AgMnF4 (P-1) by DFT-PBE -> unit cell volume 282.4 Å³, number of atoms in the cell 18
CaF2-type AuIn2 by PET-MAD-S 1.6 (machine-learned potential) -> unit cell volume 284.1 Å³, number of atoms in the cell 12
V4WMo3O22 (Cc) by DFT (r2SCAN) -> unit cell volume 1571 Å³, number of formula units Z 4
Pd3Hg (I4/mmm) by DFT (r2SCAN) -> unit cell volume 129.0 Å³, number of atoms in the cell 8
MnCo3Te2Se2 (Cmm2) by DFT-PBEsol -> unit cell volume (Z = 2) 302.3 Å³
ordered Rb0.75Na0.25Ge (P-4m2) by DFT (r2SCAN) -> unit cell volume (8 atoms) 298.3 Å³, volume per atom 37.29 Å³
BaCaZr2O6 (I-42m) by DFT-PBEsol -> unit cell volume 275.0 Å³, number of formula units Z 2
CO2 (Pbcn) by vdW-DF2 -> unit cell volume (12 atoms) 165.9 Å³
Al12AgAu3 (Im-3m) by MACE-MPA-0 (machine-learned potential) -> unit cell volume 523.0 Å³, number of atoms in the cell 32, volume per atom 16.34 Å³
Mg2TaN3 (C2/c) by hybrid DFT (HSE06) -> unit cell volume 246.2 Å³, number of formula units Z 4
uranium tetraboride (UB4) (P4/mbm) by r2SCAN+rVV10 -> unit cell volume (20 atoms) 200.6 Å³, volume per atom 10.03 Å³
RuIr4 (I4/m) by DFT (r2SCAN) -> unit cell volume (10 atoms) 140.5 Å³, volume per atom 14.05 Å³
Ga3V3N8 (Pm) by DFT-PBEsol -> unit cell volume (14 atoms) 174.3 Å³
K3U2VTe6 (C2/m) by r2SCAN+rVV10 -> unit cell volume 823.4 Å³, number of formula units Z 2
InAlO3 (R32) by DFT (LDA) -> unit cell volume (hexagonal axes) 308.9 Å³, number of atoms in the cell 30, volume per atom 10.30 Å³
PtK2 (Fm-3m) by PET-OMAD-S (machine-learned potential) -> unit cell volume (12 atoms) 418.7 Å³
VMoN2 (Pmma) by DFT-PBEsol -> unit cell volume (Z = 2) 73.14 Å³, volume per atom 9.143 Å³
Pb2SnTiO6 (P4mm) by DFT-PBE -> unit cell volume (Z = 1) 138.4 Å³, volume per atom 13.84 Å³
YAu2Ga2 (I4/mmm) by DFT (r2SCAN) -> unit cell volume 197.0 Å³, number of formula units Z 2, volume per atom 19.70 Å³
Sr2AuAl6Si4 (R-3m) by DFT (r2SCAN) -> unit cell volume (hexagonal axes, 39 atoms) 841.6 Å³
Pd9Au2Zn (P4/mmm) by DFT (r2SCAN) -> unit cell volume 182.3 Å³, number of formula units Z 1
BaPt2Cd2 (I4/mmm) by r2SCAN+rVV10 -> unit cell volume (10 atoms) 234.0 Å³, volume per atom 23.40 Å³
ordered In0.25Sc0.75N (Imm2) by DFT (r2SCAN) -> unit cell volume (16 atoms) 220.9 Å³
L12 Pd3Fe (Pm-3m) by optB88-vdW -> unit cell volume 58.74 Å³, number of atoms in the cell 4
LiAgMgS2 (P2/m) by DFT-PBE -> unit cell volume 207.6 Å³, number of formula units Z 2, volume per atom 20.76 Å³
YAu2In (I4/mmm) by hybrid DFT (HSE06) -> unit cell volume (Z = 2) 168.2 Å³
Cu2ZnO4 (I41/amd) by DFT-PBE -> unit cell volume (Z = 4) 326.5 Å³, volume per atom 11.66 Å³
Pt4Cu (I4/m) by optB86b-vdW -> unit cell volume (Z = 2) 147.3 Å³, volume per atom 14.73 Å³
CdZn2S2Se (Imm2) by Stillinger-Weber (force field) -> unit cell volume 268.0 Å³, number of formula units Z 2
YAlN2 (P3m1) by DFT-PBEsol -> unit cell volume (Z = 1) 56.34 Å³
Pb3Ge5Se2Te6 (Cm) by PET-OMat-S (machine-learned potential) -> unit cell volume 965.9 Å³, number of atoms in the cell 32, volume per atom 30.18 Å³
Lu2S2BrI (Pmm2) by r2SCAN+D4 -> unit cell volume (6 atoms) 183.4 Å³, volume per atom 30.56 Å³